At the diffusion Monte Carlo on cohesion (with LDA's fixed nodes) level, Ba2H3I (P-3m1, No. 164) shows a DMC cohesive energy of 3.13 eV per atom.